Within r2SCAN+rVV10, C12H18O4 (Cc, #9) is found to have a bulk-to-shear modulus ratio of 1.99, a vl of 3.93 km s⁻¹, a shear-wave speed cs of 2.15 km s⁻¹, a mean sound speed of 2.40 km s⁻¹, a TD of 355 K and an amorphous limit of the lattice thermal conductivity of 1.1 W/mK.
ZnIn2Te2Se2 (C2) was studied in r2SCAN+rVV10, where its bulk modulus B equals 34 GPa.